DFT results

Cr6RuSi (chromium ruthenium silicide) in Pm-3 was studied in r2SCAN, where its imaginary part of the interband dielectric function at 0.5 eV equals 72, its imaginary part of the interband dielectric function at 0.75 eV equals 68, its imaginary part of the interband dielectric function at 1 eV equals 59, its imaginary part of the interband dielectric function at 1.25 eV equals 49, its imaginary part of the interband dielectric function at 1.5 eV equals 42 and its imaginary part of the interband dielectric function at 2 eV equals 35.
BaLaAg2Sb2 (barium lanthanum silver antimonide) in P-3m1 was studied in r²SCAN+rVV10, where its imaginary part of the interband dielectric function at 0.5 eV equals 5.8, its imaginary part of the interband dielectric function at 0.75 eV equals 6.8, its imaginary part of the interband dielectric function at 1 eV equals 1.5, its imaginary part of the interband dielectric function at 1.25 eV equals 4.4, its imaginary part of the interband dielectric function at 1.5 eV equals 9.0 and its imaginary part of the interband dielectric function at 2 eV equals 20.